Simulation summary

V2CoRh3 (Cmmm) by r²SCAN → average net Bader charge per V atom 1.18 e, average net Bader charge per Co atom 0.05 e, average net Bader charge per Rh atom -0.80 e
Sc3Hf2Si4 (#92) by r²SCAN → average net Bader charge per Sc atom 1.49 e, average net Bader charge per Hf atom 1.27 e, average net Bader charge per Si atom -1.75 e
Mn5Si2O10 (#14) by r2SCAN+U → average net Bader charge per Mn atom 1.67 e, average net Bader charge per Si atom 3.30 e, average net Bader charge per O atom -1.49 e
PdCuSi (#129) by r²SCAN → average net Bader charge per Pd atom -0.37 e, average net Bader charge per Cu atom 0.00 e, average net Bader charge per Si atom 0.37 e